## Bi3LaTe6 (P2_1/m), antisite tellurium on the bismuth sublattice, 2e site (0.96, 0.25, 0.7)
r²SCAN+rVV10 with HSE06 band edges results
emission FWHM at 300 K for hole capture in charge state 0: 0.26 eV

## C4H14Cl4HgN2 (P2_1/c)
r²SCAN+rVV10 shifted to the HSE06 gap results
static refractive index n(0): 1.77
optical dielectric constant: 3.13
index of refraction at 589 nm: 1.81
long-wavelength birefringence: 0.028
optical birefringence at 589 nm: 0.024
Abbe number: 27

## wurtzite Si0.5Ge0.5, pressurized to 1.5 GPa
GFN1-xTB (tight binding) results
calculated band gap: 0.43 eV
lab value: Si0.5Ge0.5 (alloy, amorphous): optical gap 1.43 eV (film, hydrogenated a-Si,Ge:H, about 50 at.% Ge, magnetron sputtered, Tauc plot)

## GaO4Sb (Cmmm)
DFT-r2SCAN results
volume: 10.8 Å^3/atom

## Ir2PY (I4_1/amd)
DFT-r2SCAN results
electric field gradient (EFG) Vzz at yttrium nuclei: -3.81 ×10²¹ V/m²
(Vxx − Vyy)/Vzz at the Y site: 0.67
electric field gradient (EFG) Vzz at phosphorus nuclei: -4.43 ×10²¹ V/m²
(Vxx − Vyy)/Vzz at the P site: 0.12

## Au4In3Sb (Pmm2)
DFT-r2SCAN results
formation enthalpy: -0.19 eV per atom

## ordered Na0.5Li0.5InSe2 (I-4), in the unit cell of NaLiGa2Se4
DFT-r2SCAN results
frequency of the lowest Γ-point optical mode (negative values denote imaginary frequencies): 48.05 cm-1
mean electronic dielectric constant ε∞: 5.225
long-wavelength refractive index n∞ averaged over polarisation directions: 2.286
linear birefringence (e-ray index minus o-ray index): -0.003

## MgMnInS4 (Imma)
DFT-r2SCAN results
remark: elastically unstable
mass density: 3.64 g cm⁻³

## CuHgInTe3 (Cm), temperature: 300
DFT-HSE06 results
lattice thermal conductivity along the c axis at 300 K (BTE, HSE06): 1.84 W/m·K

## C8H5ClO3 (P2_1/c)
r²SCAN+rVV10 results
mean Bader atomic volume of carbon: 8.7 Å3
mean Bader atomic volume of hydrogen: 4.9 Å3
mean Bader atomic volume of oxygen: 16.6 Å3
mean Bader atomic volume of chlorine: 28.8 Å3

## Cl12FeY7 (R-3)
r²SCAN+rVV10 shifted to the HSE06 gap results
calculated absorption threshold measured from the band-gap energy: 0.02 eV
direct absorption onset at α = 10 μm⁻¹: 0.83 eV
direct absorption coefficient at 589 nm: 8.7 per μm
theoretical maximum power conversion efficiency of a 0.5 μm thick solar cell from direct absorption: 15.9 %

## VNi2Pt2 (C2/m)
DFT-r2SCAN results
magnitude of the V spin magnetic moment with spin-orbit coupling: 0.25 Bohr magnetons
magnitude of the Ni spin magnetic moment with spin-orbit coupling: 0.45 Bohr magnetons
total spin moment M_spin with spin–orbit coupling (SOC): 0.71 μB per formula unit

## Cd3InMg6 (P2_1/m)
DFT-r2SCAN results
Fermi velocity (RMS average): 8.65 10⁵ m/s
a-axis plasma frequency: 5.14 eV
ωp,b: 5.78 eV
plasma energy along the c direction: 5.36 eV

## Al5Co2Ir2Pt (C2/m), neutral antisite platinum on the iridium sublattice, calculated in a cell of 30 atoms
r²SCAN+SOC results
density of states N(E) averaged over approximately EF ± 0.4 eV: 0.353 states/eV per atom

## Ba2MnAlS5 (Cmc21)
r²SCAN+rVV10 results
average electron effective mass: 1.90 m_0

## K3Pm2TmTe6 (C2/m)
DFT-HSE06 results
remark: 4f levels left out
calculated lowest direct bandgap: 2.52 eV
calculated E_gap with SO coupling: 1.59 eV
calculated minimum vertical band gap in the presence of SOC: 2.40 eV